When B2H5Cl [P2_1/m] is calculated with r²SCAN+D4, the volume of the conventional unit cell (16 atoms) is 185.6 Å³.

We ran PBEsol on GaInAl2Te3Se [Immm] and found that its cell volume V is 391.6 Å³, its number of formula units Z is 2 and its volume per atom is 24.47 Å³.

We ran PBE on cubic SrTiO3 [Pm-3m] and found that its unit-cell volume is 61.00 Å³, its number of atoms in the cell is 5 and its volume per atom is 12.20 Å³.

When LaAsO3 [R3m] is calculated with SevenNet-0+D3(BJ) (machine-learned potential), the unit cell volume (hexagonal axes) is 307.1 Å³, the number of atoms in the cell is 15 and the volume per atom is 20.48 Å³.

When GaAlN2 [P-3m1] is calculated with r2SCAN, the unit cell volume is 105.8 Å³ and the number of formula units Z is 3.

We ran r²SCAN+rVV10 on Y8Ge3I8 [P2/m] and found that its unit-cell volume (19 atoms) is 634.4 Å³.

When CdMgS2 [R-3m] is calculated with PBEsol, the unit-cell volume (hexagonal axes) is 286.6 Å³ and the number of formula units Z is 3.

We ran PBEsol on PdFeSb4 [P2_1/c] and found that its volume of the unit cell is 254.2 Å³ and its number of formula units Z is 2.

When AgVO3 [R-3] is calculated with HSE06, the unit cell volume (hexagonal axes) is 362.8 Å³ and the number of atoms in the cell is 30.

We ran r2SCAN on MoW3Ta [Fmm2] and found that its unit-cell volume is 324.1 Å³, its number of atoms in the cell is 20 and its volume per atom is 16.20 Å³.

We ran PET-OMat-S (machine-learned potential) on BaCd2P2 [P-3m1] and found that its cell volume is 131.1 Å³ and its number of atoms in the cell is 5.

We ran PET-OMat-S (machine-learned potential) on LaZnGa [Imma] and found that its cell volume V is 259.5 Å³ and its number of atoms in the cell is 12.